At the DFT-r2SCAN level, La1 Pt1 Si1 (P213) shows a small-sphere absorption in water over the 400–700 nm range of 16 μm²/μm³ and a small-sphere absorption in water over the 700–1350 nm range of 4.4 μm²/μm³.